Simulation summary

With r2SCAN+D3(BJ), we obtain for V$_{2}$SnS$_{6}$ in C2/m (remark: another spin order may be lower) a total spin moment of 2.00 μB/formula unit.